{"compound": "Li3O2", "space_group": "P63/mmc", "system": "element: O", "method": "harmonic phonons (r2SCAN, with PBEsol's Born charges)", "r2SCAN zero-point vibrational energy [meV atom⁻¹]": 72.5, "r2SCAN vibrational entropy at 298 K [J/(mol K)]": 76.0, "molar heat capacity at constant volume at 298 K (harmonic, r²SCAN) [J/(mol K)]": 92.0, "oxygen phonon band centre ω_av (r2SCAN) [cm-1]": 330, "r²SCAN average force constant of oxygen [N/m]": 120}
{"compound": "Ne63Li", "space_group": "Fm-3m", "method": "harmonic phonons (r2SCAN+rVV10, with PBEsol's Born charges)", "r2SCAN zero-point vibrational energy [meV atom⁻¹]": 13.4, "r2SCAN vibrational entropy at 298 K [J/(mol K)]": 3424, "molar heat capacity at constant volume at 298 K (harmonic, r²SCAN) [J/(mol K)]": 1581}
{"compound": "ZnCo3S4", "space_group": "I-42m", "method": "harmonic phonons (r2SCAN, with PBEsol+U's Born charges)", "r2SCAN zero-point vibrational energy [meV atom⁻¹]": 42.5, "r2SCAN vibrational entropy at 298 K [J/(mol K)]": 220.0, "molar heat capacity at constant volume at 298 K (harmonic, r²SCAN) [J/(mol K)]": 177.6}
{"compound": "SiTe2", "space_group": "R3", "method": "r2SCAN+rVV10, harmonic", "r2SCAN zero-point vibrational energy [meV atom⁻¹]": 31.4, "r2SCAN vibrational entropy at 298 K [J/(mol K)]": 120.6}